DFT (LDA) run on CuSr₂ (I4/mmm) finished: cell volume V = 187.5 Å³, number of atoms in the cell = 6